DFT results

When C$_{18}$H$_{13}$Cl$_2$NO$_2$ (#2) is calculated with r2SCAN+rVV10, the unit cell volume is 753.1 Å³ and the number of atoms in the cell is 72.
We ran r2SCAN+U+rVV10 on MoRb2I2Cl4 (#139) and found that its unit cell volume is 583.0 Å³ and its number of atoms in the cell is 18.
When Rh2AuTe4 (#2) is calculated with r2SCAN+rVV10, the unit cell volume is 329.1 Å³, the number of atoms in the cell is 14 and the volume per atom is 23.51 Å³.
We ran r2SCAN on Cd3HgSe2Te2 (P3m1) and found that its cell volume V is 256.8 Å³, its number of atoms in the cell is 8 and its volume per atom is 32.09 Å³.
We ran r2SCAN+D3(BJ) on Ti2NbWCu2 (P4mm) and found that its cell volume is 88.27 Å³ and its number of formula units Z is 1.
When ordered Mg$_{0.25}$Cd$_{0.75}$S (#215) is calculated with LDA, the cell volume V (8 atoms) is 186.2 Å³.
We ran B3LYP on CsK2Cu3As2 (R-3m) and found that its volume of the conventional unit cell (hexagonal axes) is 682.8 Å³ and its number of formula units Z is 3.
We ran EAM (force field) on Ti$_3$W$_2$Ta$_4$ (#164) and found that its unit-cell volume is 157.4 Å³ and its number of formula units Z is 1.
We ran r2SCAN on NdLaLiSbO$_6$ (#2) and found that its volume of the unit cell (20 atoms) is 254.6 Å³.
When Bi2S3 (R-3m) is calculated with MACE-MPA-0+D3(BJ) (machine-learned potential), the unit cell volume (hexagonal axes, 15 atoms) is 387.4 Å³ and the volume per atom is 25.83 Å³.
We ran r2SCAN on Ni$_3$V$_3$Sb$_2$Te (#156) and found that its cell volume V is 154.2 Å³ and its number of atoms in the cell is 9.
When rock-salt BaTe (Fm-3m) is calculated with r2SCAN+rVV10, the volume of the unit cell is 345.4 Å³ and the number of formula units Z is 4.
When ilmenite-type SnMgO$_3$ (#148) is calculated with r2SCANh, the unit cell volume (hexagonal axes) is 335.4 Å³ and the number of atoms in the cell is 30.
When GaIn$_2$Rh$_3$ (#65) is calculated with r2SCAN, the unit-cell volume (24 atoms) is 372.2 Å³.
When Pd$_5$MnIn$_4$ (#123) is calculated with HSE06 (remark: not the ground state), the volume of the conventional unit cell (10 atoms) is 171.2 Å³ and the volume per atom is 17.12 Å³.
We ran PBEsol on TlMoF$_6$ (#225) and found that its unit cell volume (Z = 4) is 804.5 Å³.